First-principles data

When the (001) surface of InAu2SnBi in C2/m (8.1 Å film) is calculated with PET-OMAD-S (machine-learned potential), the surface energy σ is 0.4 J m⁻².
We ran PET-OMat-S (machine-learned potential) on Mg<sub>2</sub>NiAu<sub>4</sub> in No. 139 and found that its volume is 18 Å³/atom.
We ran r2SCAN+rVV10 on germanium(100) covered by tetracalcium trialuminate (100) and found that its interfacial work of separation is 0.871 J m⁻², its smallest cross-interface atomic separation is 1.84 Å and its interfacial dipole is -2.02 eV.
When a neutral Pd antisite on the vanadium site in MgV<sub>2</sub>Pd<sub>9</sub> in No. 123 (48-atom cell) is calculated with DFT-PBEsol, the density of states within about 0.4 eV of the Fermi energy is 0.881 states/eV per atom and the maximum local spin moment is 0.000 Bohr magnetons.
We ran DFT-r2SCAN on SrP<sub>3</sub> in No. 12 and found that its DOS-weighted average phonon frequency ω<sub>av</sub> is 234 cm^-1, its Debye temperature θ<sub>D</sub> from the average phonon frequency is 449 K, its width of the widest forbidden frequency range between phonon bands is 42 cm^-1, its vibrational energy at 0 K is 43.5 meV/atom and its specific heat c<sub>v</sub> at 298 K is 0.486 kJ/(kg K).
We ran r2SCAN+rVV10 on PdReCl<sub>6</sub> in No. 12 and found that its convex hull distance ΔE<sub>hull</sub> is 43 meV/atom, its E<sub>coh</sub> is 3.32 eV/atom, its density is 4.42 g/cm³ and its E<sub>form</sub> (SOC) is -0.777 eV/atom.
When Fe at the In position in ordered In<sub>0.5</sub>Al<sub>0.5</sub>As in No. 160 is calculated with DFT-HSE06, the (0/-1) charge transition level above the VBM is 0.51 eV and the (0/-1) charge transition level below the CBM is 0.88 eV.
We ran DFT-r2SCAN on WRhPt<sub>6</sub> in No. 139 and found that its maximum ρλ over the transport axes is 13.5 ×10⁻¹⁶ Ω m².